First-principles data

* PbRhSc3Y3Si [P-6]: PET-MAD-S 1.6 (machine-learned potential) unit cell volume (9 atoms) 215.2 Å³